First-principles data

Formula	Space group	System	Theory	Remark	Result
Sr3H5	P63/mcm	-	HSE06 hybrid DFT	-	calculated band gap 0.00 eV
PtMoS	P4/nmm, no. 129	-	r²SCAN+rVV10	-	mass per unit volume 11.26 g/cm3; energy relative to competing phases 250 meV per atom; cohesive energy 5.51 eV/atom; density of states at the Fermi level 0.55 per eV per atom
RbPaSe3	Pm-3m, no. 221	element: Rb	r²SCAN+rVV10, harmonic	-	minimum optical phonon frequency at q = 0 (r2SCAN, imaginary given as negative) 51 cm-1; highest Γ-point phonon frequency without LO-TO splitting (r2SCAN) 195 cm-1; lowest phonon frequency at cell-doubling wave vectors from r2SCAN (negative values denote imaginary modes) -27 cm-1; largest-magnitude imaginary frequency in the r2SCAN phonon spectrum (shown as negative, 0 if none) -27 cm-1; maximum phonon frequency (r2SCAN) 272 cm-1; r2SCAN octahedral tilt mode frequency (negative if imaginary) -27 cm-1
TiSiS	P4/nmm, no. 129	-	r2SCAN meta-GGA	-	formation energy per atom -1.07 eV/atom
kalsilite (KAlSiO4)	P63, no. 173	-	HSE06 hybrid DFT	-	calculated band gap 6.35 eV
AuAg2In	P-3m1, no. 164	-	DFT (PBEsol)	-	DOS within ~0.2 eV of E_F 0.298 states/eV per atom; average Fermi velocity 10.38 10⁵ m/s; arithmetic mean of the Voigt and Reuss shear moduli 19.89 GPa; VRH Young's modulus 56.07 GPa; elastic stiffness constant C11 118.4 GPa; elastic stiffness constant C12 94.08 GPa
BaRe2B6	Immm, no. 71	-	r2SCAN meta-GGA	-	formation energy per atom -0.21 eV/atom
InRh(BO3)2	R-3, no. 148	-	r²SCAN+rVV10	-	net magnetization 0.00 μ_B/atom
Ca3BN3	P4/mmm, no. 123	-3.6% biaxial strain in the (001) plane	SevenNet-l3i5 (machine-learned potential)	without LO-TO splitting	highest-frequency Γ mode without LO–TO splitting 1737 cm-1
KCaYSe3	P21/m, no. 11	-	r²SCAN+rVV10	-	mass per unit volume 4.03 g/cm3; energy relative to competing phases 32 meV per atom; cohesive energy 4.72 eV/atom
CaAl2Ga2	P-3m1	-	r2SCAN meta-GGA	-	lowest zone-center optical phonon frequency (negative if imaginary) 106.8 cm-1
Mo2SbP	P-6m2, no. 187	-	r2SCAN meta-GGA	-	lowest zone-center optical phonon frequency (negative if imaginary) 166.8 cm-1; basal-plane ρ_e-ph at 300 K 28.31 μΩ-cm; phonon-limited resistivity along the c axis at 300 K 16.63 μΩ-cm; electron-phonon interaction constant lambda 0.426; 300 K electron mean free path 4.948 nm
K2Tl4(CO3)3	Cm	-	HSE06 hybrid DFT	-	calculated band gap 4.32 eV
Li2PbSnTe3	Pnma, no. 62	-	r²SCAN+rVV10	-	mass per unit volume 5.74 g/cm3; cohesive energy 3.09 eV/atom
diamond (C) containing 10^20.38 B atoms/cm³ after growth at 1700 °C	-	-	VASP (PBEsol)	in holes, at the solubility limit	log₁₀ of the upper limit on doping in cm⁻³ 20.32
Ir2As	Fm-3m	-	r2SCAN meta-GGA	-	logarithmic average phonon frequency ω_log 13.7 meV; r2SCAN product λ⟨ω²⟩ of EPC constant and mean square phonon frequency 66 meV²